DFT results

When Br2 Cs1 (space group #139) is calculated with PBEsol, the volume of the conventional unit cell is 515.7 Å³ and the number of formula units Z is 4. We ran r²SCAN on Co12Zn3InN3 (space group Amm2) and found that its volume of the unit cell is 411.2 Å³, its number of formula units Z is 2 and its volume per atom is 10.82 Å³. When LaNi2Al9 (space group P6/mmm) is calculated with r²SCAN, the cell volume V is 206.2 Å³, the number of formula units Z is 1 and the volume per atom is 17.18 Å³. When Sn1 W3 (space group #223) is calculated with rev-vdW-DF2, the unit cell volume is 133.4 Å³ and the number of atoms in the cell is 8. When Al2 Ba3 O8 Zr1 (space group #8) is calculated with SevenNet-0 (machine-learned potential), the unit cell volume is 389.9 Å³ and the number of atoms in the cell is 28. We ran r²SCAN+D4 on CsRbH2I4 (space group I422) and found that its cell volume (16 atoms) is 636.5 Å³. We ran PBE on La1 O1 S1 (space group #64) and found that its unit cell volume is 473.1 Å³, its number of formula units Z is 8 and its volume per atom is 19.71 Å³. When Mg1 O3 Zn2 (space group #119) is calculated with LDA, the unit cell volume is 139.0 Å³ and the number of formula units Z is 2. We ran LDA on NiCu2Sn (space group P4/mmm) and found that its conventional cell volume (Z = 1) is 51.24 Å³ and its volume per atom is 12.81 Å³. We ran HSE06 on Ag1 As1 Ge1 P2 Si1 (space group #1) and found that its cell volume is 251.9 Å³, its number of formula units Z is 2 and its volume per atom is 20.99 Å³. We ran PBEsol+D3(BJ) on Ga1 Ge1 K1 S4 (space group #82) and found that its unit cell volume (14 atoms) is 337.9 Å³. We ran r²SCAN on Cs2ThO3 (cesium thorate) (space group #12) and found that its cell volume (24 atoms) is 537.1 Å³. When Nb2 O4 Ti1 (space group #2) is calculated with r²SCAN+U, the unit cell volume (Z = 8) is 670.9 Å³ and the volume per atom is 11.98 Å³. We ran SevenNet-l3i5 (machine-learned potential) on Ca2 O4 Pt1 (space group #65) and found that its cell volume is 207.7 Å³ and its number of formula units Z is 2. We ran r²SCAN on BaLa2ZnS5 (space group I4/mcm) and found that its volume of the unit cell (36 atoms) is 876.2 Å³. When Bi2 Cu1 U1 (space group #129) is calculated with PBEsol (remark: not the ground state), the unit cell volume (Z = 2) is 186.8 Å³. When cubic cadmium telluride is calculated with PET-OMAD-S (machine-learned potential), the unit cell volume is 274.1 Å³ and the number of formula units Z is 4. When SrPdCuAl5 (space group P4mm) is calculated with r²SCAN, the unit cell volume (8 atoms) is 152.4 Å³ and the volume per atom is 19.05 Å³. When C1 Ge1 Na4 S6 (space group #8) is calculated with RPBE, the volume of the conventional unit cell (Z = 2) is 635.7 Å³. We ran r²SCAN on As3 Ga3 In2 N2 (space group #44) and found that its unit cell volume (20 atoms) is 389.9 Å³. We ran r²SCAN on CdHg4SeTe4 (space group Imm2) and found that its cell volume V is 682.4 Å³ and its number of atoms in the cell is 20. We ran PBEsol on TaIr3Al2 (space group P4/mmm) and found that its unit cell volume (Z = 1) is 84.51 Å³. When PtGe2 (platinum digermanide) (space group #58) is calculated with PBE, the conventional cell volume (6 atoms) is 109.3 Å³ and the volume per atom is 18.21 Å³. When Ge3 P4 (space group #159) is calculated with N12, the unit cell volume (Z = 4) is 600.2 Å³. When Co (space group Im-3m) is calculated with PBEsol, the volume of the unit cell (2 atoms) is 21.07 Å³. We ran MACE-MPA-0 (machine-learned potential) on SrSnO3 (strontium stannate) (space group #74) and found that its unit cell volume (Z = 4) is 274.8 Å³ and its volume per atom is 13.74 Å³. When Bi1 Cu2 S4 Sb1 (space group #26) is calculated with r²SCAN+D4, the unit cell volume (16 atoms) is 336.5 Å³ and the volume per atom is 21.03 Å³. When KTaO2 (space group P63/mmc) is calculated with r²SCAN, the unit cell volume is 100.2 Å³ and the number of atoms in the cell is 8. When S1 Zr2 (space group #194) is calculated with HSE06, the conventional cell volume is 120.8 Å³ and the number of atoms in the cell is 6. We ran PBE on Al2 O6 Sr1 Ti1 (space group #123) and found that its volume of the unit cell (Z = 1) is 100.7 Å³ and its volume per atom is 10.07 Å³. When Ag1 Al1 As1 Au1 S4 (space group #1) is calculated with HISS (remark: doubtful: it relaxed to a cell whose proportions differ from the given one's by over 8%), the unit-cell volume (8 atoms) is 183.7 Å³. When Ge1 Mo6 Sn1 (space group #123) is calculated with PET-MAD-S 1.6 (machine-learned potential), the volume of the unit cell is 127.4 Å³ and the number of formula units Z is 1.